Calculated properties

Q: What does DFT (r2SCAN) give for Ca3IrO6 (space group R-3)?
A: The Ca-site Vzz is -1.80 ×10²¹ V/m², the quadrupole asymmetry parameter for calcium is 0.13, the magnitude of e²qQ/h at the Ca site is 1.77 MHz and the highest ν_NQR(Ca) is 0.379 MHz.

Task: estimate the r2SCAN+rVV10 result for Ge3IrTe4Y8 (space group R-3m).
Answer: Ge-site Vzz -1.48 ×10²¹ V/m², quadrupole asymmetry parameter for germanium 0.95, magnitude of e²qQ/h at the Ge site 6.99 MHz and highest ν_NQR(Ge) 1.08 MHz

Task: estimate the r2SCAN+SOC result for n-type carriers in Ba2CaGa2P4 (space group C2/m) (remark: The undoped crystal's own electrons and holes change the coefficient by 10 μV/K or more up to 10¹⁸ per cm³ at 600 K and up to 10¹⁹ at 900 K, and the second set's often at heavier doping and lower temperature too. Those values hang on the gap, and on giving electrons and holes the same relaxation time. r2SCAN usually makes a gap too narrow. HSE06 gives these bands a gap of 0.86 eV).
Answer: thermoelectric power (TEP) at 900 K with doping of 1e+18 per cubic centimetre -163 uV/K, thermoelectric power (TEP) at 900 K with doping of 1e+19 per cubic centimetre -257 uV/K, thermoelectric power (TEP) at 900 K with doping of 1e+20 per cubic centimetre -219 uV/K and thermoelectric power (TEP) at 900 K with doping of 1e+21 per cubic centimetre -43 uV/K

Task: estimate the DFT (r2SCAN) result for P4Sc5Se (space group I4/m).
Answer: bulk modulus K 101 GPa

Task: estimate the DFT (r2SCAN) result for the ClHg2P3 (1 1 -1) surface (space group C2/c) (Hg-terminated, with Cl beneath).
Answer: shift of the outer Hg atoms toward the vacuum, relative to the slab midplane -0.66 Å

Q: What does DFT (r2SCAN) give for a Ga substitutional on Si (GaSi) in SrSi2-type BaSi2 (1 in 16)?
A: The a-axis lattice constant is 6.755 Å, the average distance from the dopant site to its 3 nearest neighbors is 2.517 Å and the volume change per atom is 0.642 %.

Task: estimate the r2SCAN+U+rVV10 result for CrO15P5 (space group Pc).
Answer: in-plane me* 23 m0, electron DOS effective mass 10 m0, effective density of states in the conduction band at 300 K 8.3e+20 cm⁻³, energy distance to the next-lowest conduction band with the same spin orientation 0.00 eV, mh 7.4 m0 and in-plane hole mass 4.9 m0

Task: estimate the r2SCAN+rVV10 result for Nb2Te6Ti (space group C2/m).
Answer: net magnetic moment μ 0.13 μ_B/atom

Task: estimate the DFT-PBEsol result for ordered AlAs0.5Sb0.5 (space group Pmn2_1) (at 6 GPa).
Answer: mean atomic volume 23.9 Å3/atom

Task: estimate the r2SCAN+rVV10 shifted to the HSE06 gap result for Au2O3Rb8 (space group C2/m).
Answer: n(0) 1.92, ion-clamped dielectric constant 3.67, n(589 nm) 2.31, long-wavelength refractive-index anisotropy 0.067, optical birefringence at 589 nm 0.131 and direct-transition absorption onset at α = 1 × 10⁴ cm⁻¹ 2.12 eV

Measurements on undoped S2W (P63/mmc) find a band gap of 1.35 eV (indirect, bulk).
Task: estimate the DD-RSH-CAM result for a Zn substitutional on W (ZnW) in tungstenite (S2W) (space group P6_3/mmc) (1 in 8) (remark: doubtful).
Answer: theoretical largest energy gap near the Fermi level 0.424 eV, theoretical electronic gap between occupied and empty levels 0.424 eV and total spin magnetic moment of the cell 2 Bohr magnetons

Q: What does DFT (r2SCAN) give for Ni2Zr3 (space group P4/mbm)?
A: The colour parameter L* is 81, the CIELAB a* is -2, the colour coordinate b* is 8 and the chroma (C*ab) is 8.